Compound; Space group; Case; Theory; Remark; Result
MgSn(BO3)2; R-3, No. 148; -; DFT-r2SCAN; -; "rms displacement along one axis at 298 K (Mg) 0.071 Å; rms displacement along one axis at 298 K (Sn) 0.055 Å; rms displacement along one axis at 298 K (B) 0.065 Å; rms displacement along one axis at 298 K (O) 0.071 Å"
La2ScAlO6; P21/c, No. 14; -; DFT-r2SCAN; -; "mean on site force constant (La) 183 N/m; mean on site force constant (Sc) 307 N/m; mean on site force constant (Al) 290 N/m; mean on site force constant (O) 181 N/m"
LaSmNBr3; C2/m, No. 12; -; r2SCAN+rVV10; -; volume 27.7 Å³ per atom
CsK2NpCl6; P21/c, No. 14; -; r2SCAN+U; -; "sizes of spin moments (with spin-orbit coupling, Np) 3.58 μB; net spin moment (with spin-orbit coupling) 3.88 μB per formula unit"
La2Pd9Al; Cmmm, No. 65; -; DFT-r2SCAN; -; "permittivity at 633 nm (ε1) -5.0; permittivity at 633 nm (ε2) 24"
CsCl-type ruthenium monoaluminide; -; shear strain of +1.5% between the [001] and [110] directions; HSEsol; -; "density of states within about 0.2 eV of the Fermi level 0.611 states/eV per atom; mean Fermi velocity 6.910 10⁵ m/s; energy relative to the unstrained cell 1.271 meV/atom; shear stress 2.109 GPa"
Nd4PdGa6Al6; Im-3m, No. 229; -; DFT-r2SCAN; -; energy of formation -0.61 eV per atom
MgCrO(PO4); C2/c, No. 15; -; r2SCAN+U; -; calculated band gap 2.42 eV
Ti3NiPt2Ga2Al; Amm2, No. 38; -; DFT-r2SCAN; -; "electrons per atom (filled shells, Ti 3d) 2.8; band centre from the Fermi level (filled shells, Ti 3d) -2.33 eV; electrons per atom (filled shells, Ni 3d) 8.9; band centre from the Fermi level (filled shells, Ni 3d) -2.52 eV; electrons per atom (filled shells, Pt 5d) 8.9; band centre from the Fermi level (filled shells, Pt 5d) -4.43 eV"
Ba3Pt2Ga4; C2/m; -; DFT-r2SCAN; -; "states at the Fermi level per eV per atom of its element (Ba 5d) 0.52; states at the Fermi level per eV per atom of its element (Pt 5d) 0.25; states at the Fermi level per eV per atom of its element (Ga 4s) 0.054; states at the Fermi level per eV per atom of its element (Ga 4p) 0.59"
CaIn2Ga; P4/mmm; -; DFT-r2SCAN; -; resistivity times mean free path along worst axis 10.8 ×10⁻¹⁶ Ω m²
HfGa2; I41/amd, No. 141; -; DFT-r2SCAN; -; "field gradient Vzz (Hf) -6.02 ×10²¹ V/m²; field gradient's asymmetry (Hf) 0.36; quadrupole coupling size (Hf) 490 MHz; highest NQR line (Hf) 104 MHz"
Na2Ra4W2O11; Amm2, No. 38; -; DFT-r2SCAN; -; "energy above hull 0.0 meV/atom; cohesive energy 5.61 eV/atom; density 7.95 g/cm³; formation energy with spin-orbit coupling -2.701 eV/atom"
GdWO4Br (gadolinium bromide tungstate); P-1, No. 2; -; DFT-r2SCAN; -; isochoric specific heat at 298 K 0.287 J/(g K)
Ho7Au2Te2; C2/m, No. 12; -; DFT-r2SCAN; 4f moments left out; "log moment slope with log volume -0.45; hydrostatic bulk modulus 64.8 GPa"
ScTaSbO6; P42nm, No. 102; -; DFT-r2SCAN; -; states at Fermi level with spin-orbit coupling 0.16 per eV per atom